DFT (r2SCAN) predicts that MgZn2IrO6 (R3) has a first-neighbor distance r(Ir–O) of 1.92 Å, a first-neighbor distance r(Zn–O) of 1.95 Å and a first-neighbor distance r(Mg–O) of 2.04 Å. DFT (r2SCAN) predicts that Zr3GaC2 (P63/mmc) has a first-neighbor distance r(Zr–C) of 2.26 Å and a first-neighbor distance r(Zr–Ga) of 2.98 Å. DFT (r2SCAN) predicts that La2Fe5C4 (Fmmm) has a first-neighbor distance r(Fe–C) of 1.96 Å and a first-neighbor distance r(La–C) of 2.75 Å. DFT (r2SCAN) predicts that Sr2IrPt3Al4 (P-4m2) has a first-neighbor distance r(Ir–Al) of 2.50 Å, a first-neighbor distance r(Pt–Al) of 2.50 Å and a first-neighbor distance r(Sr–Al) of 3.31 Å. DFT (r2SCAN) predicts that Y2NS (R-3m) has a first-neighbor distance r(Y–N) of 2.47 Å and a first-neighbor distance r(Y–S) of 2.77 Å. DFT (r2SCAN) gives Ta6Nb5Sb (Immm) a first-neighbor distance r(Ta–Nb) of 2.79 Å, a smallest niobium–niobium separation d_min of 2.84 Å and a first-neighbor distance r(Nb–Sb) of 2.90 Å. DFT (r2SCAN) gives SrScSi4 (Pbam) a smallest silicon–silicon separation d_min of 2.33 Å, a first-neighbor distance r(Sc–Si) of 2.84 Å and a first-neighbor distance r(Sr–Si) of 3.26 Å. r2SCAN+rVV10 predicts that BiCmBr6 (C2) has a minimum Cm–Br interatomic distance of 2.86 Å and a first-neighbor distance r(Bi–Br) of 2.87 Å. DFT (r2SCAN) predicts that NaCuHfSe2S (Cmcm) has a first-neighbor distance r(Cu–S) of 2.31 Å, a first-neighbor distance r(Cu–Se) of 2.40 Å, a first-neighbor distance r(Hf–S) of 2.62 Å and a first-neighbor distance r(Na–S) of 2.97 Å. DFT (r2SCAN) gives La2CuSi3 (Fmmm) a first-neighbor distance r(Cu–Si) of 2.31 Å and a first-neighbor distance r(La–Si) of 3.23 Å. DFT (r2SCAN) gives Y2HfAg (P4/mmm) a first-neighbor distance r(Y–Ag) of 3.15 Å and a first-neighbor distance r(Y–Hf) of 3.33 Å. DFT (r2SCAN) predicts that Pd2Au5In4 (P2/m) has a first-neighbor distance r(Pd–In) of 2.72 Å, a smallest gold–gold separation d_min of 2.75 Å and a first-neighbor distance r(Pd–Au) of 2.78 Å.